DFT results

1. tetragonal K3Co4O8 (potassium cobalt oxide) in P-4: r2SCAN+U largest atom-resolved magnetic moment 2.89 μB, net magnetization 0.05 T, lowest energy among non-FM spin configurations, referenced to FM -365.9 meV per magnetic atom
2. Zn-doped GaSe (10^18 cm⁻³) grown at 600 °C with an anion share of 1: VASP (PBEsol) (remark: in holes, at the solubility limit) log10 of the doping limit in cm⁻³ 17.36
3. silicon containing 10^19.3 gallium atoms per cm³ as grown in a 10^−2.5 bar hydrogen ambient at 950 °C: VASP (PBEsol with hybrid band edges) log₁₀ of the valence-band hole concentration in cm⁻³ 19.30, acceptor level measured from the valence-band edge 0.0431 eV, log₁₀(compensating charge density/cm⁻³) 13.94, common logarithm of the solubility per cubic centimeter 19.59, chemical-potential supersaturation -0.134 eV
4. triclinic lithium lanthanum tungstate (LiLaW2O8) in P1: DFT-HSE06 computed VBM–CBM gap 5.7 eV
5. anti-rutile dititanium nitride, +3.6% (001) biaxial strain, out-of-plane dimension fixed: DFT-PBEsol phonon-induced electrical resistivity parallel to the basal plane at 300 K 48.41 micro-ohm cm, e-ph resistivity at 300 K (I ∥ c) 16.74 micro-ohm cm, electron-phonon coupling constant λ 0.376, conduction-electron mean free path at 300 K 4.809 nm
6. triclinic C4H2S4 in P1: rev-vdW-DF2 V/N 15 Å3/atom
7. hcp silver, +1% axial strain in the [1-100] direction: EAM (force field) minimum optical phonon frequency ω_min at the Γ point (imaginary modes negative) 77.29 cm⁻¹
8. YScB4 in Pmmm: PET-OMAD-S (machine-learned potential) VRH shear modulus G 157.5 GPa, aggregate Young's modulus Y (VRH) 358.5 GPa, highest phonon frequency at q = 0 for the cell used in the calculation 768.1 cm⁻¹, Poisson's ratio νH in the Hill approximation 0.138, polycrystalline P-wave velocity 9.120 km/s, transverse acoustic velocity vT in polycrystalline form 5.909 km/s
9. rhombohedral RbZn4As3 (rubidium zinc arsenide) in R-3m: DFT-r2SCAN formation energy -0.4 eV per atom
10. trigonal Na2ZrBr6 (sodium zirconium bromide) in P-31m: r2SCAN+rVV10 formation energy -1.7 eV per atom
11. cubic intermetallic CdIn3 in Pm-3m: DFT-r2SCAN V/N 25 Å3/atom
12. trigonal CuZr3Te6 (copper zirconium telluride) in P31m: DFT-r2SCAN rms group velocity of electrons at the Fermi energy 4.13 10⁵ m/s